At the r2SCAN meta-GGA level, intermetallic Ta3Cr (P4/mmm) shows a volume of 16.5 Å³/atom.